Calculated properties

formula	symmetry	system	method	frequency below which heat is carried in 100 nm grains (50%) [cm-1]	frequency below which heat is carried in 100 nm grains (90%) [cm-1]
bismuth copper sulfide (BiCu3S4)	I-42m	for T = 300 K	r2SCAN	44	112
Ca6HfS8	Fm-3m	at 300 K	r2SCAN	103	210
AlSiCN	P3m1	for T = 600 K	r2SCAN	273	471
iridium bismuth phosphide (IrBiP)	P2_1/c	for T = 600 K	r2SCAN	69	117